crystal  symmetry  method  absolute local spin moment on Pu including SOC [Bohr magnetons]  net spin moment with SOC [μB per formula unit]
Rb4CdPu3S8  R-3m  r²SCAN+rVV10  4.32  13.54